Calculated properties

TiTa2Sb [P42/mmc]
functional: DFT (r2SCAN)
5p-projected electron count per Sb site in the occupied bands: 3.5
DOS-weighted average of E − EF over occupied Sb 5p states: -4.42 eV

Mg₄Sb₂O₉ [P3̄c1], substitutional silicon impurity at the antimony site
functional: r2SCAN with HSE06 band edges
remark: further charges may be stable
luminescence band width at 300 K for capture of an electron by the defect with charge 0: 0.74 eV

cubic Mg₃P₂(110) covered by orthorhombic TiSi(001)
functional: r2SCAN+rVV10
minimum interfacial distance: 2.27 Å
interface dipole barrier: 0.38 eV

Y₇Co₆Sn₂₃ [P3̄m1]
functional: DFT (r2SCAN)
N(EF) including spin-orbit coupling: 0.26 per eV per atom

alpha-BiBO
functional: DFT (r2SCAN)
VB1–VB2 splitting: 0.35 eV

La2MgCoSb [P4/mmm]
functional: r2SCAN+rVV10
bulk modulus K: 60 GPa

RbTaOBr₄ [C2]
functional: r2SCAN+rVV10
4p-projected electron count per Rb site in the occupied bands: 6.0
occupied Rb 4p band centre relative to the VBM: -9.17 eV
5d-projected electron count per Ta site in the occupied bands: 2.7
occupied Ta 5d band centre relative to the VBM: -3.04 eV
2p-projected electron count per O site in the occupied bands: 4.8
occupied O 2p band centre relative to the VBM: -3.09 eV

TiNb₂ [Fd3̄m]
functional: DFT (r2SCAN)
remark: doubtful
electron-phonon coupling constant λ: 1.703
conduction-electron mean free path at 300 K: 0.715 nm

Ti₂VSe₄ [C2/m]
functional: DFT (r2SCAN)
Pugh's ductility index (B/G): 1.41
P-wave velocity VP: 4.88 km/s
shear-wave speed cs: 2.95 km/s
Debye sound velocity vD: 3.26 km/s
Debye temperature: 357 K
amorphous limit of the lattice thermal conductivity: 0.81 W/mK

SnS2 [P63/mmc]
functional: r2SCAN+rVV10
atomic volume: 23 Å^3/atom

Ca5Ga2Al3Sn [P-6m2]
functional: DFT (r2SCAN)
imaginary part of the interband dielectric function at 3 eV: 13
imaginary part of the interband dielectric function at 5 eV: 6.3

LuSF [R3̄m]
functional: DFT (r2SCAN)
elastic tensor component C11: 165 GPa
elastic tensor component C12: 52.0 GPa
elastic tensor component C13: 48.9 GPa
elastic tensor component C33: 183 GPa
elastic tensor component C44: 30.4 GPa
elastic tensor component C14: -12.3 GPa

Al2Zr2Se3S3 [Pm]
functional: MACE-MPA-0 (machine-learned potential)
bulk modulus K: 50 GPa

YZnGe [P63/mmc]
functional: HSE06 + spin-orbit coupling
S (undoped, 600 K): -13 μV/K
S (undoped, 900 K): -18 μV/K

Cu4As [I4/m]
functional: HSE12
lowest zone-center optical phonon frequency (negative if imaginary): 102.8 cm⁻¹

BaYZn₃GaO₇ [P6₃mc]
functional: DFT (r2SCAN)
4s-projected electron count per Ga site in the occupied bands: 0.5
occupied Ga 4s band centre relative to the VBM: -5.74 eV
4p-projected electron count per Ga site in the occupied bands: 0.8
occupied Ga 4p band centre relative to the VBM: -3.76 eV
2p-projected electron count per O site in the occupied bands: 5.2
occupied O 2p band centre relative to the VBM: -2.34 eV